Task: estimate the r2SCAN meta-GGA result for tetragonal RuNiScP$_{2}$ [I$\bar{4}$m2, tetragonal].
Answer: mean interband ε2 from 800 to 2500 nm 35

Task: estimate the r2SCAN meta-GGA result for monoclinic Cu$_{2}$Pd$_{6}$V [C2/m, monoclinic].
Answer: formation energy -0.16 eV per atom

Task: estimate the r2SCAN meta-GGA result for SnP4O11 [Cmce].
Answer: formation energy -2.12 eV per atom

Task: estimate the r2SCAN+rVV10 result for monoclinic IBr$_{3}$Cl$_{2}$ [C2/c, monoclinic].
Answer: electrons per atom (filled shells, I 5p) 4.5, band centre from the valence band top (filled shells, I 5p) -2.66 eV, electrons per atom (filled shells, Br 4p) 5.0, band centre from the valence band top (filled shells, Br 4p) -2.06 eV, electrons per atom (filled shells, Cl 3p) 5.2 and band centre from the valence band top (filled shells, Cl 3p) -2.09 eV

Q: What does HSE06 hybrid DFT give for a complex of N-site As and Ga-site Mg (As$_{\mathrm{N}}$–Mg$_{\mathrm{Ga}}$) in wurtzite gallium nitride (remark: As_N–Mg_Ga can rearrange into a lower defect)?
A: The metastable transition level above valence band (+2/+1) is 0.29 eV, the metastable transition level below conduction band (+2/+1) is 2.91 eV, the metastable transition level above valence band (+1/0) is 0.43 eV and the metastable transition level below conduction band (+1/0) is 2.76 eV.

Task: estimate the SCAN result for α′-InAg$_{3}$ (+2.4% uniaxial strain along [110]).
Answer: calculated band gap 0.00 eV

Task: estimate the r2SCAN meta-GGA result for trigonal ScAgS$_{2}$ [P$\bar{3}$m1, trigonal].
Answer: mean phonon frequency (Ag) 55 cm-1, mean phonon frequency (Sc) 205 cm-1 and mean phonon frequency (S) 230 cm-1

Task: estimate the DFT (PBEsol) result for Cu2HgIn2S5 [Cm].
Answer: formation energy -0.46 eV per atom

Task: estimate the r2SCAN meta-GGA result for Nd2Ti2O5S2 [I4/mmm] (remark: without LO-TO splitting).
Answer: highest zone-center phonon 888 cm⁻¹

Task: estimate the SevenNet-0 (machine-learned potential) result for tetragonal Cd$_{4}$MgO$_{5}$ [I4/m, tetragonal] (+2% biaxial strain in the (100) plane, other dimensions held).
Answer: energy relative to the unstrained cell 9.083 meV/atom and mean in-plane stress, positive in tension 5.342 GPa

Task: estimate the r2SCAN meta-GGA result for orthorhombic CoTi$_{2}$Zr [Pnma, orthorhombic].
Answer: reflectance (450 nm) 56 %, reflectance (550 nm) 58 %, reflectance (633 nm) 56 % and reflectance (650 nm) 56 %

Task: estimate the r2SCAN+U result for orthorhombic MoY$_{2}$O$_{5}$ [Pnma, orthorhombic] (at 300 K).
Answer: cubic forces at classical thermal displacements percent of harmonic 12, four phonon percent of heat carrying phonons scattering 3 and tunnelling percent of conductivity 7

Q: What does r2SCAN meta-GGA give for orthorhombic V$_{2}$TaSb [Ama2, orthorhombic]?
A: The states at the Fermi level per eV per atom of its element (Ta 5d) is 0.29, the states at the Fermi level per eV per atom of its element (V 3d) is 0.59, the states at the Fermi level per eV per atom of its element (Sb 5s) is 0.002 and the states at the Fermi level per eV per atom of its element (Sb 5p) is 0.018.

Task: estimate the r2SCAN+rVV10 result for C32H26N2O2S4 [P-1].
Answer: elastic constant (C44) 5.3 GPa, elastic constant (C55) 6.2 GPa, elastic constant (C66) 6.4 GPa, elastic constant (C14) -1.0 GPa, elastic constant (C15) 1.4 GPa and elastic constant (C16) -4.7 GPa

Q: What does r2SCAN+U give for Cu2UO2(PO4)2 [C2/m]?
A: The mean spins with what they induce (Cu) is 1 μB.

Q: What does r2SCAN meta-GGA give for orthorhombic copper(II) tantalate [Immm, orthorhombic]?
A: The energy above hull is 20 meV/atom, the cohesive energy is 6.65 eV/atom, the density is 8.14 g/cm³ and the formation energy with spin-orbit coupling is -2.552 eV/atom.

Q: What does r2SCAN meta-GGA give for triclinic Hf$_{15}$CaO$_{31}$ [P1, triclinic]?
A: The electron mass (along a) is 1.5 m_e, the electron mass (normal to the ac plane) is 6.0 m_e and the electron mass (along c) is 21 m_e.

Task: estimate the r2SCAN meta-GGA result for La2Ir4InSb3 [P-4m2].
Answer: interband ε2 (0.5 eV) 33, interband ε2 (0.75 eV) 29, interband ε2 (1 eV) 22, interband ε2 (1.25 eV) 20, interband ε2 (1.5 eV) 17 and interband ε2 (2 eV) 14

Task: estimate the r2SCAN meta-GGA result for a dilute Hf solute in C54 TiGe2 [Fddd] (remark: it replaces Ti; with a chemical potential of -1.33 eV for the replaced atom).
Answer: heat of solution from its element -1.30 eV

Task: estimate the r2SCAN meta-GGA result for triclinic Nb$_{7}$O$_{13}$ [P$\bar{1}$, triclinic].
Answer: mean Bader charge (Nb) 2.32 e and mean Bader charge (O) -1.25 e

Task: estimate the r2SCAN meta-GGA result for monoclinic NiCoZr$_{3}$ [C2/m, monoclinic].
Answer: unscreened plasma energy of free electrons 2.76 eV, least unscreened plasma energy over polarisations 2.54 eV, lowest plasmon 16.38 eV, plasmonic quality −ε1/ε2 at 633 nm 0.24, sunlight absorbed by an opaque piece 36 % and daylight through a 10 nm film 21 %

Task: estimate the r2SCAN meta-GGA result for La3IrO7 [Cmcm].
Answer: distance to the next valence band of its spin 0.00 eV

Task: estimate the r2SCAN+rVV10 result for YSb(100) on a PrOI(001) substrate.
Answer: shortest distance across 3.85 Å and interface dipole 0.36 eV

Task: estimate the r2SCAN meta-GGA result for BaEr2O4 [Pnma].
Answer: nearest neighbours (Er–O) 2.22 Å and nearest neighbours (Ba–O) 2.70 Å